Compound, Symmetry, System, Theory, Remark, Result
Cd₄BeTe₅, I-4, -, r2SCAN and r2SCAN+rVV10, -, highest polar LO phonon frequency 423 1/cm
SrIn2O4, Pnma, "interstitial Sr, in the growth that favours it most", r2SCAN with HSE06 band edges, further charges may be stable, formation energy ΔE_f with the Fermi level at the center of the bandgap 4.27 eV